First-principles data

## BaMo2P3O12 (space group R-3c)
r²SCAN+U results
unscreened plasma energy of free electrons: 0.41 eV
lowest plasmon: 0.57 eV
width of clear window above plasmon: 0.00 eV
sunlight absorbed by an opaque piece: 92 %
daylight through a 10 nm film: 96 %
mean interband ε2 from 800 to 2500 nm: 0.99

## Hf3ScC4 (space group P2/c)
r2SCAN results
unscreened plasma energy of free electrons: 4.96 eV
least unscreened plasma energy over polarisations: 4.86 eV
lowest plasmon: 15.87 eV
plasmonic quality −ε1/ε2 at 633 nm: 0.23
sunlight absorbed by an opaque piece: 44 %
daylight through a 10 nm film: 39 %

## Pt8Si (space group I4/mmm)
r2SCAN results
unscreened plasma energy of free electrons: 5.88 eV
least unscreened plasma energy over polarisations: 5.69 eV
plasmonic quality −ε1/ε2 at 633 nm: 0.45
sunlight absorbed by an opaque piece: 29 %
daylight through a 10 nm film: 19 %
width of hyperbolic range: 0.00 eV

## Cu3SbSe4 (space group P-43m)
r2SCAN results
unscreened plasma energy of free electrons: 2.38 eV
sunlight absorbed by an opaque piece: 67 %
daylight through a 10 nm film: 54 %
mean interband ε2 from 800 to 2500 nm: 9.3

## ScHfZnIn (space group P4mm)
r2SCAN results
unscreened plasma energy of free electrons: 3.03 eV
least unscreened plasma energy over polarisations: 2.36 eV
lowest plasmon: 13.85 eV
sunlight absorbed by an opaque piece: 44 %
daylight through a 10 nm film: 26 %
width of hyperbolic range: 0.00 eV

## ZnAu4Sc2La (space group R-3m)
r2SCAN results
unscreened plasma energy of free electrons: 3.32 eV
least unscreened plasma energy over polarisations: 3.18 eV
lowest plasmon: 11.24 eV
plasmonic quality −ε1/ε2 at 633 nm: 0.75
sunlight absorbed by an opaque piece: 38 %
daylight through a 10 nm film: 40 %

## V2WRh9 (space group R-3m)
r2SCAN results
unscreened plasma energy of free electrons: 4.46 eV
least unscreened plasma energy over polarisations: 4.10 eV
lowest plasmon: 9.98 eV
sunlight absorbed by an opaque piece: 31 %
daylight through a 10 nm film: 5 %
width of hyperbolic range: 0.00 eV

## PtNbZr2 (space group P4/mmm)
r2SCAN results
unscreened plasma energy of free electrons: 5.38 eV
least unscreened plasma energy over polarisations: 4.51 eV
lowest plasmon: 10.93 eV
plasmonic quality −ε1/ε2 at 633 nm: 0.31
sunlight absorbed by an opaque piece: 35 %
daylight through a 10 nm film: 20 %

## Ni2La3Si3 (space group Cmcm)
r2SCAN results
unscreened plasma energy of free electrons: 2.78 eV
least unscreened plasma energy over polarisations: 2.21 eV
lowest plasmon: 13.93 eV
sunlight absorbed by an opaque piece: 48 %
daylight through a 10 nm film: 25 %
width of hyperbolic range: 0.00 eV

## Rh3Ca2Si (space group P63/mmc)
r2SCAN results
unscreened plasma energy of free electrons: 3.81 eV
least unscreened plasma energy over polarisations: 3.08 eV
lowest plasmon: 11.57 eV
plasmonic quality −ε1/ε2 at 633 nm: 0.15
sunlight absorbed by an opaque piece: 39 %
daylight through a 10 nm film: 23 %

## IrNb6Ta (space group Pm-3)
r2SCAN results
unscreened plasma energy of free electrons: 3.52 eV
lowest plasmon: 10.92 eV
plasmonic quality −ε1/ε2 at 633 nm: 0.08
sunlight absorbed by an opaque piece: 33 %
daylight through a 10 nm film: 12 %
mean interband ε2 from 800 to 2500 nm: 69

## Mo2W (space group C2/m)
r2SCAN results
unscreened plasma energy of free electrons: 7.79 eV
lowest plasmon: 10.89 eV
sunlight absorbed by an opaque piece: 35 %
daylight through a 10 nm film: 15 %
width of hyperbolic range: 0.00 eV
mean interband ε2 from 800 to 2500 nm: 20

## La6ScMg5 (space group Cmmm)
r2SCAN results
unscreened plasma energy of free electrons: 2.45 eV
lowest plasmon: 10.44 eV
plasmonic quality −ε1/ε2 at 633 nm: 0.38
sunlight absorbed by an opaque piece: 39 %
daylight through a 10 nm film: 28 %
width of hyperbolic range: 0.00 eV

## NiHf2Si3 (space group Fmmm)
r2SCAN results
unscreened plasma energy of free electrons: 2.62 eV
least unscreened plasma energy over polarisations: 2.34 eV
lowest plasmon: 18.74 eV
sunlight absorbed by an opaque piece: 46 %
daylight through a 10 nm film: 20 %
width of hyperbolic range: 0.00 eV

## Pd5CaSrGe2 (space group P4/mmm)
r2SCAN results
unscreened plasma energy of free electrons: 4.38 eV
lowest plasmon: 11.00 eV
plasmonic quality −ε1/ε2 at 633 nm: 0.28
sunlight absorbed by an opaque piece: 39 %
daylight through a 10 nm film: 30 %
width of hyperbolic range: 0.00 eV

## AlAg (space group Pmmn)
r2SCAN results
unscreened plasma energy of free electrons: 6.09 eV
least unscreened plasma energy over polarisations: 5.50 eV
plasmonic quality −ε1/ε2 at 633 nm: 0.43
sunlight absorbed by an opaque piece: 29 %
daylight through a 10 nm film: 13 %
mean interband ε2 from 800 to 2500 nm: 47

## Sb3As (space group Pmm2)
r²SCAN+rVV10 results
unscreened plasma energy of free electrons: 2.84 eV
least unscreened plasma energy over polarisations: 1.76 eV
lowest plasmon: 16.31 eV
plasmonic quality −ε1/ε2 at 633 nm: 0.08
sunlight absorbed by an opaque piece: 29 %
daylight through a 10 nm film: 10 %

## GaNi3Nb2 (space group P63/mmc)
r2SCAN results
unscreened plasma energy of free electrons: 3.32 eV
least unscreened plasma energy over polarisations: 3.16 eV
lowest plasmon: 18.92 eV
plasmonic quality −ε1/ε2 at 633 nm: 0.06
sunlight absorbed by an opaque piece: 37 %
daylight through a 10 nm film: 16 %

## Y2Cu5Ga5 (space group Pmmm)
r2SCAN results
unscreened plasma energy of free electrons: 4.75 eV
least unscreened plasma energy over polarisations: 4.50 eV
lowest plasmon: 14.43 eV
plasmonic quality −ε1/ε2 at 633 nm: 0.20
sunlight absorbed by an opaque piece: 40 %
daylight through a 10 nm film: 25 %

## ordered LaRh2Ge1.5Si0.5 (space group P-4m2)
r2SCAN results
unscreened plasma energy of free electrons: 4.02 eV
least unscreened plasma energy over polarisations: 2.33 eV
lowest plasmon: 15.17 eV
plasmonic quality −ε1/ε2 at 633 nm: 0.13
sunlight absorbed by an opaque piece: 43 %
daylight through a 10 nm film: 34 %

## SnIrMgCa (space group Cmc21)
r2SCAN results
unscreened plasma energy of free electrons: 3.83 eV
least unscreened plasma energy over polarisations: 1.64 eV
lowest plasmon: 13.33 eV
plasmonic quality −ε1/ε2 at 633 nm: 0.26
sunlight absorbed by an opaque piece: 44 %
daylight through a 10 nm film: 40 %

## BiPd4Ca2Sb3 (space group P-4m2)
r2SCAN results
unscreened plasma energy of free electrons: 4.07 eV
least unscreened plasma energy over polarisations: 3.76 eV
lowest plasmon: 13.03 eV
plasmonic quality −ε1/ε2 at 633 nm: 1.0
sunlight absorbed by an opaque piece: 39 %
daylight through a 10 nm film: 55 %

## Ba2Pd4InSb3 (space group P-4m2)
r2SCAN results
unscreened plasma energy of free electrons: 4.09 eV
least unscreened plasma energy over polarisations: 2.69 eV
lowest plasmon: 11.85 eV
plasmonic quality −ε1/ε2 at 633 nm: 0.59
sunlight absorbed by an opaque piece: 43 %
daylight through a 10 nm film: 53 %

## Pd2Rh4Zr2B (space group I4/mmm)
r2SCAN results
unscreened plasma energy of free electrons: 3.26 eV
least unscreened plasma energy over polarisations: 2.96 eV
lowest plasmon: 21.18 eV
sunlight absorbed by an opaque piece: 45 %
daylight through a 10 nm film: 15 %
width of hyperbolic range: 0.00 eV

## Al5Cu5Sr2 (space group Pmmm)
r2SCAN results
unscreened plasma energy of free electrons: 5.15 eV
least unscreened plasma energy over polarisations: 4.72 eV
lowest plasmon: 13.38 eV
plasmonic quality −ε1/ε2 at 633 nm: 0.22
sunlight absorbed by an opaque piece: 35 %
daylight through a 10 nm film: 24 %

## AuTe2S (space group P-1)
r²SCAN+rVV10 results
unscreened plasma energy of free electrons: 3.01 eV
least unscreened plasma energy over polarisations: 1.82 eV
lowest plasmon: 17.32 eV
sunlight absorbed by an opaque piece: 50 %
daylight through a 10 nm film: 23 %
width of hyperbolic range: 0.00 eV

## Fe2IrGa (space group P4/mmm)
r2SCAN results
unscreened plasma energy of free electrons: 4.88 eV
least unscreened plasma energy over polarisations: 3.81 eV
lowest plasmon: 18.66 eV
plasmonic quality −ε1/ε2 at 633 nm: 0.26
sunlight absorbed by an opaque piece: 38 %
daylight through a 10 nm film: 19 %

## CuPd6Sb2 (space group C2/m)
r2SCAN results
unscreened plasma energy of free electrons: 5.42 eV
least unscreened plasma energy over polarisations: 4.66 eV
plasmonic quality −ε1/ε2 at 633 nm: 0.42
sunlight absorbed by an opaque piece: 36 %
daylight through a 10 nm film: 34 %
width of hyperbolic range: 0.00 eV

## Zr3Sn2 (space group P4/mbm)
r2SCAN results
unscreened plasma energy of free electrons: 3.13 eV
least unscreened plasma energy over polarisations: 2.79 eV
lowest plasmon: 15.94 eV
sunlight absorbed by an opaque piece: 49 %
daylight through a 10 nm film: 29 %
width of hyperbolic range: 0.00 eV

## Al8PdHf2 (space group P4/mmm)
r2SCAN results
unscreened plasma energy of free electrons: 4.64 eV
least unscreened plasma energy over polarisations: 3.22 eV
lowest plasmon: 16.54 eV
plasmonic quality −ε1/ε2 at 633 nm: 0.03
sunlight absorbed by an opaque piece: 38 %
daylight through a 10 nm film: 24 %

## Ca3Ga3Al (space group C2/m)
r2SCAN results
unscreened plasma energy of free electrons: 2.86 eV
least unscreened plasma energy over polarisations: 2.34 eV
lowest plasmon: 12.48 eV
plasmonic quality −ε1/ε2 at 633 nm: 0.06
sunlight absorbed by an opaque piece: 45 %
daylight through a 10 nm film: 26 %

## GaRuMnTa (space group F-43m)
r2SCAN results
unscreened plasma energy of free electrons: 3.00 eV
lowest plasmon: 19.10 eV
sunlight absorbed by an opaque piece: 48 %
daylight through a 10 nm film: 20 %
mean interband ε2 from 800 to 2500 nm: 29